Simulation summary

Ta5VFe4 [P4/mmm]; r2SCAN; energy of formation: 0.0 eV per atom
CaAg2Sn [Pmmn]; r2SCAN; energy of formation: -0.3 eV per atom
ScZn3AlO6 [R3m]; HSE06 (remark: doubtful: it includes the strain energy of another functional's geometry); energy of formation: -2.4 eV per atom
FeNi5P [P4/mmm]; r2SCAN; energy of formation: -0.3 eV per atom